Calculated properties

r2SCAN+SOC predicts that Hf2NbAl (Cmcm, #63) has a unit cell volume (Z = 4) of 308.0 Å³.

PBE gives BiPd (Pm-3m, #221) a volume of the conventional unit cell (2 atoms) of 43.35 Å³ and a volume per atom of 21.68 Å³.

PBEsol predicts that Ru3Si (P4/mmm, #123) has a conventional cell volume (4 atoms) of 51.44 Å³ and a volume per atom of 12.86 Å³.

rev-vdW-DF2 predicts that cinnabar (HgS) (P3221) has a unit cell volume of 145.5 Å³ and a number of formula units Z of 3.

r²SCAN predicts that huntite-type terbium aluminum borate has a unit cell volume (hexagonal axes) of 540.6 Å³ and a number of formula units Z of 3.

SCAN predicts that SrNiCuGa (R3m, #160) has a unit cell volume (hexagonal axes, 12 atoms) of 236.5 Å³.

N12 gives SrPdCl6 (R-3, #148) a cell volume V (hexagonal axes) of 623.0 Å³ and a number of atoms in the cell of 24.

AM05 gives ScSI (Pmmn) (remark: it relaxed far from the starting structure) a cell volume (Z = 2) of 268.6 Å³.